Q: What does MEAM (force field) give for FePt in No. 166?
A: The cell volume (hexagonal axes, 6 atoms) is 81.03 Å³.

Q: What does PBEsol give for RhSrBaGe in No. 160?
A: The volume of the conventional unit cell (hexagonal axes) is 405.1 Å³ and the number of formula units Z is 3.